Within DFT-r2SCAN, NaCa3RuO6 (space group R-3c) is found to have a formation energy per atom of -2.46 eV/atom.

CsRbGeO2S (space group C2/m) was studied in DFT-r2SCAN, where its formation energy per atom equals -1.64 eV/atom.

Zr2Ni9Ga (space group P4/mmm) was studied in DFT-r2SCAN, where its formation energy per atom equals -0.37 eV/atom.

Within r²SCAN+U, FeRh15O24 (space group R3) is found to have a formation energy per atom of -1.02 eV/atom.

Within DFT-HSE06, double perovskite FeNaCs₂Cl₆ (space group Fm-3m, cubic) is found to have a formation energy per atom of -1.75 eV/atom.

Within DFT-r2SCAN, UAu2 (space group P6/mmm) is found to have a formation energy per atom of -0.48 eV/atom.

Within DFT-r2SCAN, Ga₄Al₄As₆BiSb (space group Pm, monoclinic) is found to have a formation energy per atom of -0.38 eV/atom.

Within DFT-r2SCAN, Sn₂BaO₃ (space group C2, monoclinic) is found to have a formation energy per atom of -1.96 eV/atom.

Sc₄AsTe₄ (space group C2/m, monoclinic) was studied in DFT-PBEsol, where its formation energy per atom equals -1.31 eV/atom.

Within WC, BaHfV2O8 (space group P-3m1) (remark: doubtful: it includes the strain energy of another functional's geometry) is found to have a formation energy per atom of -2.91 eV/atom.

Within vdW-DF2, GaSc₂YC (space group P4/mmm, tetragonal) (remark: doubtful: it includes the strain energy of another functional's geometry) is found to have a formation energy per atom of -0.61 eV/atom.

Within DFT-HSE06, CuCdMg (space group P4/nmm, tetragonal) (remark: doubtful: it includes the strain energy of another functional's geometry) is found to have a formation energy per atom of -0.07 eV/atom.